Computed values

AlN/In₀.₁₈₇₅Al₀.₅Ga₀.₃₁₂₅N heterojunction on a (0001) GaN substrate by HSE06 + spin-orbit coupling (remark: this method failed a lab check: barrier for holes) -> hole barrier from the first layer into the second -0.383 eV
Co1 Pb3 Zr5 (P6₃/mcm, hexagonal) by r2SCAN -> computed band gap 0.00 eV
I1 O1 Tm1 (P4/nmm, tetragonal), zirconium at the thulium position (Zr_Tm), growth conditions most conducive to defect formation by r2SCAN+rVV10 with HSE06 band edges -> formation energy with Fermi level at valence band top (charge +1) -2.44 eV, formation energy with Fermi level at valence band top (charge 0) 0.50 eV
UPdGe (Pnma), (101) surface, ending in PdGe over U2PdGe by r2SCAN -> moment within spheres of topmost atoms (U) 2.52 μB
O5 V2 (Cc, monoclinic), oxygen vacancy (Vac_O), 4a (0.52, 0.16, 0.02) by HSE06 (remark: further charges may be stable) -> transition level above valence band (+2/+1) 1.55 eV, transition level below conduction band (+2/+1) 1.42 eV
Al1 Pd4 Si1(102) surface (Pmc2₁, orthorhombic) by r2SCAN -> surface energy 1.57 J/m²
Mg3 N3 Ta1 (Cmcm, orthorhombic), +2% (100) biaxial strain, out-of-plane dimension fixed by MACE-MPA-0 (machine-learned potential) (remark: without LO-TO splitting) -> highest zone-center phonon frequency 763 cm⁻¹
Pd5In (C2/m) by r2SCAN -> permittivity at 633 nm (ε1) -9.1, permittivity at 633 nm (ε2) 18
C₆H₆BBrO₂ (P1̄, triclinic) by r2SCAN+rVV10 -> shear modulus 6.0 GPa, Young's modulus 15.5 GPa, Poisson ratio 0.28, density 1.93 g/cm³, hydrostatic bulk modulus 10.9 GPa, universal anisotropy index 2.8
C₆H₁₂N₂O₇Te (P1̄, triclinic) by r2SCAN+rVV10 -> computed least direct gap 3.41 eV, computed band gap with spin-orbit coupling 3.41 eV
Ag1 Ba1 Sn1(100) surface (P4/nmm, tetragonal), 4.9 Å thick layer by HSE06 (remark: doubtful: it includes the strain energy of another functional's geometry) -> surface energy 0.53 J/m²
Al1 As1 N2 Ti4 (P6̄m2, hexagonal) by r2SCAN -> resistivity times mean free path along worst axis 25.6 ×10⁻¹⁶ Ω m²